First-principles data

compound  symmetry  functional  remark  result
CuRh2Se4  C2/m  r2SCAN meta-GGA  -  volume of the conventional unit cell (14 atoms) 261.7 Å³
orthorhombic GdNi10Y  Pmmm  PBE+U  -  unit cell volume 163.3 Å³; number of atoms in the cell 12; volume per atom 13.61 Å³
Sr2AuN  R-3m  HSE06 hybrid DFT  -  volume of the unit cell (hexagonal axes, Z = 3) 294.9 Å³; volume per atom 24.57 Å³
Li2ZnThTe4  P2/m  r2SCAN meta-GGA  -  unit cell volume (8 atoms) 227.6 Å³; volume per atom 28.45 Å³
orthorhombic Lu4P4PdPt3  Fmm2  HSE06 hybrid DFT  -  conventional cell volume 872.9 Å³; number of formula units Z 4; volume per atom 18.18 Å³
orthorhombic HgK2Sn  Cmcm  r2SCAN meta-GGA  -  cell volume V (16 atoms) 601.9 Å³
tetragonal AlMg6Si  P4/mmm  PET-MAD-S 1.6 (machine-learned potential)  -  unit cell volume 158.9 Å³; number of formula units Z 1; volume per atom 19.86 Å³
orthorhombic MnRuSi2  Pmma  r2SCAN meta-GGA  -  cell volume V (Z = 2) 92.40 Å³; volume per atom 11.55 Å³
cubic AsBePd  F-43m  r2SCAN meta-GGA  -  conventional cell volume (12 atoms) 184.0 Å³; volume per atom 15.33 Å³
kappa-phase FeHf9Mo4  -  r2SCAN meta-GGA  -  cell volume (28 atoms) 545.7 Å³; volume per atom 19.49 Å³
rhombohedral AgMo  R-3m  MACE-MPA-0 (machine-learned potential)  -  unit cell volume (hexagonal axes, Z = 3) 98.75 Å³
tetragonal Au2Mn2NNi4  I4/mmm  GGA-PBEsol  not the ground state  cell volume V 212.4 Å³; number of atoms in the cell 18
orthorhombic Li2O  Pnma  r2SCAN+D3(BJ)-ATM  -  volume of the conventional unit cell 88.92 Å³; number of atoms in the cell 12; volume per atom 7.410 Å³
rhombohedral AsCd4P2Rb  R-3m  r2SCANh  -  volume of the conventional unit cell (hexagonal axes) 622.6 Å³; number of formula units Z 3; volume per atom 25.94 Å³
triclinic ordered KSn2Se0.5S3.5  P1  PET-MAD-S 1.6 (machine-learned potential)  -  unit-cell volume (14 atoms) 422.7 Å³
tetragonal GeSbScTe4  I-4m2  GGA-PBEsol  -  volume of the unit cell (14 atoms) 412.9 Å³
trigonal CGeSi4  P3m1  BEEF-vdW  -  volume of the unit cell 213.8 Å³; number of atoms in the cell 12; volume per atom 17.81 Å³
hexagonal GaSmZn  P6_3/mmc  r2SCAN meta-GGA  -  unit cell volume (Z = 2) 126.8 Å³
rhombohedral Ga3Hf2W  R-3m  mBEEF  -  conventional cell volume (hexagonal axes) 298.5 Å³; number of atoms in the cell 18
rhombohedral Pa2Ti  R-3m  optB86b-vdW  -  unit-cell volume (hexagonal axes, Z = 3) 197.9 Å³
TmB2C2  P4/mbm  r2SCAN meta-GGA  -  conventional cell volume 97.90 Å³; number of formula units Z 2
monoclinic CrSn4Ti2  C2/m  r2SCAN meta-GGA  -  volume of the unit cell (Z = 12) 1851 Å³
SiO2  I-4  vdW-DF2  -  unit cell volume (Z = 8) 391.5 Å³
orthorhombic LaN2OTa  Fmm2  GGA-PBEsol  -  unit cell volume 518.3 Å³; number of formula units Z 8; volume per atom 12.96 Å³
tetragonal CdPt2Ru  P4/mmm  r2SCAN meta-GGA  -  conventional cell volume 62.60 Å³; number of atoms in the cell 4
tetragonal NiPtSi  P4/nmm  MACE-MPA-0 (machine-learned potential)  -  unit cell volume 77.16 Å³; number of formula units Z 2; volume per atom 12.86 Å³
orthorhombic PoSeY  Immm  r2SCAN+rVV10  -  unit cell volume 349.9 Å³; number of atoms in the cell 12
tetragonal AlMoZn2  P4/mmm  r2SCAN meta-GGA  -  unit cell volume (4 atoms) 57.00 Å³
BaCaHf2O6  Pmm2  CHGNet 0.3.0 (machine-learned potential)  -  volume of the conventional unit cell 144.9 Å³; number of formula units Z 1; volume per atom 14.49 Å³
Ba4Fe4O9F2  P2  r2SCAN meta-GGA  -  unit cell volume (Z = 1) 272.5 Å³; volume per atom 14.34 Å³
In5GaSe6  Cm  PET-MAD-S 1.6+D3(BJ) (machine-learned potential)  -  volume of the conventional unit cell 683.0 Å³; number of formula units Z 2
tetragonal As2Ga4NP  P-4m2  BEEF-vdW  -  unit cell volume (Z = 1) 159.0 Å³; volume per atom 19.87 Å³